Q: What does r2SCAN+D4 give for Br3Hf2IMg2Te4 in #156?
A: The unit-cell volume (12 atoms) is 367.7 Å³.